Calculated properties

formula, symmetry, system, method, remark, result
GaAl2VO6, "R3, #146", -, r²SCAN+U, -, magnitude of the V quadrupole coupling constant 11.9 MHz; highest V NQR frequency 2.56 MHz
Sc2Ru4Ga3, C2/m, -, DFT-r2SCAN, -, V/N 15.1 Å³/atom
X1-La2SiO5, -, at 300 kelvin, DFT-r2SCAN, -, force from third-order IFCs as % of that from second-order IFCs at classical thermal displacements 14; 4ph percentage of the scattering rate of heat-carrying modes 6; percentage of κ_lat carried by phonon coherences 21
TlI-type SnS, -, -, r²SCAN with spin–orbit coupling, "The undoped crystal's own electrons and holes change the coefficient by 10 μV/K or more up to 10¹⁸ per cm³ at 600 K and up to 10¹⁹ at 900 K, and the second set's often at heavier doping and lower temperature too. Those values hang on the gap, and on giving electrons and holes the same relaxation time. r2SCAN usually makes a gap too narrow. HSE06 gives these bands a gap of 0.55 eV", "Seebeck coefficient S (undoped, DOS scattering, 300 K) 275 uV/K; Seebeck coefficient S (undoped, DOS scattering, 600 K) 96 uV/K; Seebeck coefficient S (undoped, DOS scattering, 900 K) 20 uV/K"
RbTmS2, "R-3m, #166", at 300 kelvin, r²SCAN+rVV10, -, "a-axis lattice thermal conductivity 5.9 W/(m·K); κ_L,b 5.9 W/(m·K); lattice thermal conductivity κ_l in the c direction 3.2 W/(m·K)"
Sr3Rh3P, C2/m, -, DFT-r2SCAN, -, absorptive part of the interband relative permittivity at 0.5 eV 39; absorptive part of the interband relative permittivity at 0.75 eV 22; absorptive part of the interband relative permittivity at 1 eV 19; absorptive part of the interband relative permittivity at 1.25 eV 15; absorptive part of the interband relative permittivity at 1.5 eV 14; absorptive part of the interband relative permittivity at 2 eV 15
"a-GeO2-BaO-Al2O3-TiO2 (23.5 mol% BaO, 7 mol% Al2O3 and 6.4 mol% TiO2, balance GeO2)", -, -, r²SCAN with HSE06's shift, a learned potential made the glass, calculated optical band gap (Tauc) 4.800 eV; refractive index (633 nm) 1.730
BiCuO2, "P21/m, #11", -, DFT-HSE06, -, electronic part of the relative permittivity (ε_el) 5.59; n 2.36; optical birefringence 0.288; electronic zero-frequency reflectivity R(0) 0.164; high-frequency polarizability α_∞ 9.06 Å³ per formula unit
BaNi2Ga, "R-3m, #166", -, DFT-r2SCAN, -, Ba 5p orbital occupancy per atom 6.0; occupied Ba 5p band centre relative to E_F -13.92 eV; Ni 3d orbital occupancy per atom 9.0; occupied Ni 3d band centre relative to E_F -1.75 eV; Ga 4s orbital occupancy per atom 1.4; occupied Ga 4s band centre relative to E_F -6.93 eV
"Al(111)/La3TaO7(110) interface, fit 4", -, -, r²SCAN+rVV10, -, shortest nearest-neighbor distance across the interface 1.76 angstrom; interfacial dipole 1.67 eV
Ba5Pt5Zn2, "C2/m, #12", -, DFT-r2SCAN, -, "perceptual lightness L* 71; a* coordinate in CIELAB color space 0.00; CIELAB b* (+ yellow, − blue) 1; chroma C* 1"
CaMo3P, P-3m1, -, DFT-r2SCAN, -, heat of formation -0.44 eV per atom